| Formula | Space group | Method | Remark | Result |
|---|---|---|---|---|
| C6H16N2O10Te2V2 | P-1, no. 2 | r²SCAN+rVV10 | - | elastic constant (C11) 65.6 GPa; elastic constant (C12) 7.8 GPa; elastic constant (C13) 23.3 GPa; elastic constant (C22) 104 GPa; elastic constant (C23) 14.7 GPa; elastic constant (C33) 36.6 GPa |
| La3VO5(OH)3 | P21/m, no. 11 | r²SCAN+U | - | elastic constant (C44) 41.1 GPa; elastic constant (C55) 43.6 GPa; elastic constant (C66) 29.2 GPa; elastic constant (C15) -2.3 GPa; elastic constant (C25) -4.3 GPa; elastic constant (C35) -0.9 GPa |
| CaTi2TeO8 | C2/m, no. 12 | DFT (r2SCAN) | - | elastic constant (C44) 114 GPa; elastic constant (C55) 56.6 GPa; elastic constant (C66) 51.4 GPa; elastic constant (C15) 40.0 GPa; elastic constant (C25) -33.3 GPa; elastic constant (C35) 3.6 GPa |
| BaAl2(P2O7)2 | P-1 | DFT (r2SCAN) | - | elastic constant (C45) 0.8 GPa; elastic constant (C46) -1.2 GPa; elastic constant (C56) -2.7 GPa |
| Zr5In intermetallic | Cmmm, no. 65 | DFT (r2SCAN) | - | elastic constant (C11) 121 GPa; elastic constant (C12) 82.4 GPa; elastic constant (C13) 82.2 GPa; elastic constant (C22) 128 GPa; elastic constant (C23) 83.8 GPa; elastic constant (C33) 119 GPa |
| Fe3Ni2Pd intermetallic | Cmmm, no. 65 | DFT (r2SCAN) | - | elastic constant (C11) 232 GPa; elastic constant (C12) 173 GPa; elastic constant (C13) 148 GPa; elastic constant (C22) 231 GPa; elastic constant (C23) 149 GPa; elastic constant (C33) 289 GPa |
| cesium magnesium hydride (Cs3MgH5) | I4/mcm, no. 140 | DFT (r2SCAN) | - | elastic constant (C11) 20.6 GPa; elastic constant (C12) 6.5 GPa; elastic constant (C13) 8.2 GPa; elastic constant (C33) 24.1 GPa; elastic constant (C44) 10.0 GPa; elastic constant (C66) 9.1 GPa |
| SrCaCuGeSi2 | Fmmm, no. 69 | DFT (r2SCAN) | - | elastic constant (C11) 178 GPa; elastic constant (C12) 21.7 GPa; elastic constant (C13) 39.1 GPa; elastic constant (C22) 107 GPa; elastic constant (C23) 18.0 GPa; elastic constant (C33) 181 GPa |
| YHf2Rh3 intermetallic | P4/mmm, no. 123 | DFT (r2SCAN) | - | elastic constant (C11) 189 GPa; elastic constant (C12) 141 GPa; elastic constant (C13) 119 GPa; elastic constant (C33) 209 GPa; elastic constant (C44) 39.6 GPa; elastic constant (C66) 52.7 GPa |
| strontium molybdenum oxide (Sr2MoO5) | C2/m, no. 12 | DFT (r2SCAN) | elastically unstable | elastic constant (C11) 71.4 GPa; elastic constant (C12) 36.3 GPa; elastic constant (C13) 15.5 GPa; elastic constant (C22) 81.5 GPa; elastic constant (C23) 9.4 GPa; elastic constant (C33) 63.6 GPa |
| Sc2PdCuAl4 intermetallic | Amm2, no. 38 | DFT (r2SCAN) | - | elastic constant (C44) 61.7 GPa; elastic constant (C55) 74.2 GPa; elastic constant (C66) 106 GPa |
| C9H24Cl2N2O | P-1 | r²SCAN+rVV10 | - | elastic constant (C24) -0.7 GPa; elastic constant (C25) 1.1 GPa; elastic constant (C26) -2.2 GPa; elastic constant (C34) 0.4 GPa; elastic constant (C35) -1.3 GPa; elastic constant (C36) -1.1 GPa |